CuRhZrSc (F-43m, #216), at 3 GPa
functional: hybrid DFT (HSE06)
wavenumber of the lowest-lying optical phonon at the Brillouin zone centre (negative if imaginary): 83.21 cm-1